Computed values

Compound, Space group, Functional, Result
hexagonal BaRh₆Ge₄, P-6m2, DFT-r2SCAN, elastic constant (C11) 261 GPa; elastic constant (C12) 111 GPa; elastic constant (C13) 133 GPa; elastic constant (C33) 245 GPa; elastic constant (C44) 85.9 GPa
monoclinic BaAg₂SnSe₂S₂, C2, r2SCAN+rVV10, energy above hull 5 meV/atom; cohesive energy 3.84 eV/atom; density 5.49 g/cm³; formation energy with spin-orbit coupling -0.891 eV/atom
rhombohedral Nb₃MoS₈, R3m, r2SCAN+D3(BJ), lowest optical phonon at the zone centre (negative if imaginary) 73.07 cm⁻¹
R-3m Ba2PCl(10-14) on F-43m CdTe(100), -, r2SCAN+rVV10 with HSE06 band edges, valence offset (film less substrate) -0.41 eV; conduction offset (film less substrate) 0.12 eV